First-principles data

Calculations on WNb2Ba4O12 (R3m, rhombohedral) (at 300 K) with r2SCAN yield an intragrain lattice thermal conductivity along a for a grain size of 100 nm of 2.1 W m-1 K-1, a b-axis lattice thermal conductivity of a single 100 nm grain of 2.1 W m-1 K-1 and a lattice contribution to the thermal conductivity along c within one grain of size 100 nm of 1.3 W m-1 K-1.
Calculations on InYBa2Se5 (Cmc21, orthorhombic) (at 300 K) with r²SCAN+rVV10 yield a heat-carrier mean free path (median) of 22 nm, a median group velocity of heat-carrying phonons of 1.7 km s⁻¹ and a median heat-carrier lifetime of 13 ps.
Calculations on Ti2Cu3LiO6 (C2/m, monoclinic) with r2SCAN yield a calculated band gap of 1.42 eV.
Calculations on Cu3POSe3 (Cm) with r2SCAN yield a largest linear electro-optic coefficient of 8.86 pm/V, a largest EO figure of merit n³r of 219 pm/V and a maximum electro-optic figure of merit n³r/ε (ε along the field) of 21.6 pm/V.
Calculations on C18H14Te (C2/c, monoclinic) with r²SCAN+rVV10 shifted to the HSE06 gap yield a long-wavelength limit of the optical refractive index n∞ of 1.93, an electronic part of the relative permittivity (εel) of 3.71, a RI at 589 nm of 2.01, a Δn(λ → ∞) of 0.191, a birefringence at a wavelength of 589 nm of 0.241 and a constringence of 14.
With r²SCAN+rVV10, we obtain for Sn3MgTe4 (P4/mmm, tetragonal) a position of the reflectivity dip of 520 nm and a reflectance at the dip of 52 %.
With HSE06+SOC, we obtain for hole carriers in MoCu2Te4 (I-42m, tetragonal) a Seebeck coefficient S at T = 600 K and doping concentration 1e+18 cm⁻³ of 551 μV/K, a Seebeck coefficient S at T = 600 K and doping concentration 1e+19 cm⁻³ of 362 μV/K, a Seebeck coefficient S at T = 600 K and doping concentration 1e+20 cm⁻³ of 183 μV/K and a Seebeck coefficient S at T = 600 K and doping concentration 1e+21 cm⁻³ of 74 μV/K.
Calculations on Mg4ScY (F-43m, cubic) with r2SCAN yield an interband imaginary permittivity ε″ at 0.5 eV of 90, an interband imaginary permittivity ε″ at 0.75 eV of 61, an interband imaginary permittivity ε″ at 1 eV of 29, an interband imaginary permittivity ε″ at 1.25 eV of 15, an interband imaginary permittivity ε″ at 1.5 eV of 8.5 and an interband imaginary permittivity ε″ at 2 eV of 12.
Calculations on Ac2NdNa3Te6 (C2/m, monoclinic) with r²SCAN+rVV10 yield a me* (DOS) of 1.0 mₑ, an effective density of states in the conduction band at 300 K of 2.7e+19 per cm³, an energy difference between the first and second conduction bands of 0.33 eV, a mh* of 0.94 mₑ, a m*_DOS,h of 2.2 mₑ and a VB effective density of states at 300 K of 8.4e+19 per cm³.
With r²SCAN+rVV10, we obtain for C11H16Cl2CuN4 (P-1, triclinic) an elastic stiffness C11 of 31.5 GPa, an elastic stiffness C12 of 14.3 GPa, an elastic stiffness C13 of 12.6 GPa, an elastic stiffness C22 of 38.4 GPa, an elastic stiffness C23 of 28.6 GPa and an elastic stiffness C33 of 41.3 GPa.
Calculations on a (101)-oriented Nb2Ta3B6 surface (Cmmm, orthorhombic) with r2SCAN yield a work function of 4.23 eV.
With r2SCAN, we obtain for Ag4BaAs2 (P42/mnm, tetragonal) a heat of formation of -0.41 eV atom⁻¹.